First-principles data

compound; space group; system; functional; result
Fr3Ni2F7; I4/mmm; -; DFT-HSE06; largest magnitude of the magnetisation integrated over one Ni-centred atomic sphere 1.75 Bohr magnetons
ZnV2S4; Ima2; -; DFT-r2SCAN; "single-axis rms displacement u_rms (Zn, 298 K) 0.089 Å; single-axis rms displacement u_rms (V, 298 K) 0.077 Å; single-axis rms displacement u_rms (S, 298 K) 0.079 Å"
Mg3Cu2Zn; Cmmm; keeping the Mg3Au2Zn lattice; DFT-r2SCAN; "DOS within ~0.2 eV of EF 0.291 states/eV per atom; Drude plasma energy ħω_p averaged over directions 7.844 eV; mean ρ0 × λ over crystal directions 9.895 10⁻¹⁶ Ω m²"
InTi5Se8; C2/m; -; DFT-HSE06; largest magnitude of the magnetisation integrated over one Ti-centred atomic sphere 0.83 Bohr magnetons